Simulation summary

formula & symmetry & method & remark & result \\
\hline
Ge4S2SeTe & C2/m & PBEsol & - & cell volume 339.6 Å³; number of formula units Z 2 \\
BiScCrO7 & P-3 & r²SCAN+rVV10 & - & unit cell volume 283.2 Å³; number of atoms in the cell 20 \\
C2HfTa & C2/m & PBEsol & - & conventional cell volume 276.7 Å³; number of formula units Z 6 \\
AlBi2O6Sc & R3 & PET-OMAD-S (machine-learned potential) & - & volume of the unit cell (hexagonal axes) 366.9 Å³; number of atoms in the cell 30 \\
ordered Zr0.25Ti0.75Si & Pm & rMS-RPBEl & - & unit cell volume 125.3 Å³; number of atoms in the cell 8; volume per atom 15.66 Å³ \\
TiPd & P4/nmm & r2SCAN & - & volume of the unit cell (4 atoms) 62.82 Å³ \\
KSrPO4 (potassium strontium phosphate) & Pnma & r2SCAN & - & conventional cell volume 392.8 Å³; number of formula units Z 4; volume per atom 14.03 Å³ \\
As2SbSn2 & R-3m & vdW-DF3-opt2 & - & unit cell volume (hexagonal axes) 383.6 Å³; number of formula units Z 3 \\
PbCd2SSe2 & P-3m1 & PET-MAD-S 1.6 (machine-learned potential) & - & cell volume V (6 atoms) 143.9 Å³ \\
HfCrSn2 & Pbam & r2SCAN & - & volume of the unit cell (Z = 12) 973.0 Å³ \\
MoSe5Sn & P3 & r²SCAN+rVV10 & - & cell volume V (Z = 3) 503.6 Å³ \\
Al2MoRh3 & P4/mmm & PBEsol & - & unit cell volume (Z = 1) 80.96 Å³; volume per atom 13.49 Å³ \\
B3V2 & Cmcm & r2SCAN & - & unit-cell volume (Z = 4) 165.0 Å³ \\
AuCl (gold(I) chloride) & I4_1/amd & optB86b-vdW & - & unit-cell volume 397.1 Å³; number of atoms in the cell 16 \\
ordered Cd0.5Zn0.5Ga2O4 & F-43m & PBEsol & - & unit-cell volume (56 atoms) 614.9 Å³ \\
FSSc & P6_3/mmc & MS1 & - & volume of the conventional unit cell (Z = 2) 88.60 Å³ \\
Ag2Cl7Na5 & I4/mmm & r²SCAN+rVV10 & - & unit cell volume 596.1 Å³; number of formula units Z 2 \\
Al (aluminum) & - & LDA & - & cell volume V (4 atoms) 63.57 Å³ \\
GdTaGe & P4/nmm & r2SCAN & - & volume of the unit cell 128.5 Å³; number of atoms in the cell 6 \\
CdH2 & Pbcn & r2SCAN & - & unit-cell volume (12 atoms) 138.8 Å³; volume per atom 11.56 Å³ \\
Al4MgO8Zn & Pmma & r2SCAN & - & volume of the conventional unit cell 264.0 Å³; number of formula units Z 2; volume per atom 9.430 Å³ \\
CdNaRbSe2 & I-4m2 & PBEsol & - & cell volume (Z = 2) 284.0 Å³ \\
NNi6Zn2 & Fm-3m & r2SCAN & - & conventional cell volume (Z = 4) 378.1 Å³ \\
PtS2 (platinum disulfide) & P-3m1 & GFN1-xTB (tight binding) & - & unit-cell volume 48.35 Å³; number of formula units Z 1 \\
CoSe4Ti2 & C2/m & r2SCAN & doubtful & conventional cell volume 267.5 Å³; number of formula units Z 2 \\
Hf2TiVO8 & Pmm2 & r2SCAN & - & unit-cell volume 149.9 Å³; number of formula units Z 1 \\
Ag2AlInO16W4 & P2 & PBEsol & - & cell volume 286.9 Å³; number of formula units Z 1; volume per atom 11.95 Å³ \\
ScOI (scandium oxyiodide) & P4/nmm & optB86b-vdW & - & volume of the unit cell (6 atoms) 124.7 Å³; volume per atom 20.78 Å³ \\
trigonal barium disilicide & P-3m1 & PBE & - & unit cell volume (3 atoms) 76.67 Å³; volume per atom 25.56 Å³ \\
ordered In0.6Al0.4P0.4Sb0.6 & R3m & r2SCAN & - & unit-cell volume (hexagonal axes) 866.8 Å³; number of atoms in the cell 30 \\
GeP2 (germanium diphosphide) & Pa-3 & r2SCAN & - & volume of the unit cell (12 atoms) 212.4 Å³ \\
ordered Sn0.5Si0.5PbO4 & P2 & PBE & - & cell volume V (12 atoms) 149.1 Å³ \\